CuInSn (space group Cm) | PBEsol | unit cell volume (18 atoms): 381.6 Å³
triclinic Mg2ZnCdO4 (space group P-1) | PBEsol | unit cell volume (16 atoms): 166.4 Å³
monoclinic PtAgCu2 (space group P2/m) | MACE-MPA-0 (machine-learned potential) | unit cell volume (Z = 1): 58.26 Å³ | volume per atom: 14.57 Å³
rhombohedral Ag2Ni3As (space group R-3m) | LDA | unit cell volume (hexagonal axes, Z = 3): 231.2 Å³
rhombohedral Cs4BeAs2 (space group R-3m) | BEEF-vdW | unit cell volume (hexagonal axes): 965.6 Å³ | number of formula units Z: 3
monoclinic NiCu2Sn4 (space group C2/m) | PET-OMat-S (machine-learned potential) | unit cell volume: 271.9 Å³ | number of formula units Z: 2
orthorhombic NbRu3Ni2Al4 (space group Amm2) | SevenNet-0 (machine-learned potential) | unit cell volume (Z = 2): 271.9 Å³ | volume per atom: 13.60 Å³
cubic PbCaTiSnO6 (space group F-43m) | vdW-DF-C09 | unit cell volume (40 atoms): 508.3 Å³
monoclinic CaBi4O9 (space group P2/c) | r2SCAN | unit cell volume (Z = 2): 411.9 Å³
orthorhombic Mn2Ni5Ge (space group Pbam) | r2SCAN | unit cell volume: 186.1 Å³ | number of atoms in the cell: 16 | volume per atom: 11.63 Å³
orthorhombic lithium metaphosphate (LiPO3) (space group Pbcm) | r2SCAN | unit cell volume: 236.8 Å³ | number of formula units Z: 4 | volume per atom: 11.84 Å³
triclinic PbPdF8 (space group P-1) | r2SCAN | unit cell volume: 134.5 Å³ | number of atoms in the cell: 10 | volume per atom: 13.45 Å³